Simulation summary

| Compound | Space group | Method | Result |
|---|---|---|---|
| Sc2FeAl3 | P63/mmc | r2SCAN+SOC | m_orb(Sc) for M ∥ [120] -0.003 Bohr magnetons; μ_orb of Sc (spins ∥ a) 0.000 Bohr magnetons |
| ordered Ba0.5Sr0.25Ca0.25S | P-1 | r²SCAN | mean atomic volume 29 Å^3/atom |